r2SCAN+rVV10 run on Li₄SmTm₃Te₈ (space group R3̄m) finished: cell volume V (hexagonal axes) = 1347 Å³, number of atoms in the cell = 48, volume per atom = 28.07 Å³
DFT (PBEsol) run on Li₇O₂Cl₃ (space group I4/mmm) finished: cell volume V (Z = 2) = 295.6 Å³, volume per atom = 12.32 Å³
HISS run on YPdP (space group P6₃/mmc) finished: cell volume V (6 atoms) = 111.3 Å³, volume per atom = 18.56 Å³
MACE-MPA-0 (machine-learned potential) run on Au₄AgIn (space group C2/m) finished: cell volume V (12 atoms) = 224.0 Å³
r2SCAN+rVV10 run on Mg₂PtO₄ (space group Imma) finished: cell volume V (28 atoms) = 307.2 Å³
PBEsol+D3(BJ) run on Zn4SSe2Te (space group P3m1) finished: cell volume V = 176.8 Å³, number of atoms in the cell = 8
hybrid DFT (HSE06) run on FrYTe2 (space group P63/mmc) finished: cell volume V = 322.9 Å³, number of formula units Z = 2
hybrid DFT (HSE06) run on RbLiPb₂S₃ (space group Cm) finished: cell volume V = 467.3 Å³, number of formula units Z = 2
DFT (r2SCAN) run on Y₂HfIrSi₂ (space group P4̄m2) finished: cell volume V = 120.8 Å³, number of formula units Z = 1
DFT (r2SCAN) run on Ba₃H₅Br (space group Cmcm) finished: cell volume V (Z = 4) = 758.2 Å³
DFT (r2SCAN) run on La₅Pd₂Sn (space group I4/mcm) finished: cell volume V = 958.4 Å³, number of atoms in the cell = 32, volume per atom = 29.95 Å³
r2SCAN+rVV10 run on TiO(SeO₃) (space group P2₁/c) finished: cell volume V (24 atoms) = 330.0 Å³
r2SCAN+U run on Ni5GeO8 (space group R-3m) finished: cell volume V (hexagonal axes) = 420.0 Å³, number of formula units Z = 3, volume per atom = 10.00 Å³
DFT (r2SCAN) run on BaNiGe₂ (space group P2₁/m) finished: cell volume V (8 atoms) = 174.1 Å³
r2SCAN+rVV10 run on In₂ONCl (space group R3̄m) finished: cell volume V (hexagonal axes, 30 atoms) = 501.9 Å³
r2SCAN+rVV10 run on Mg₃Zr₄N₇ (space group I4/mmm) finished: cell volume V (Z = 2) = 318.9 Å³, volume per atom = 11.39 Å³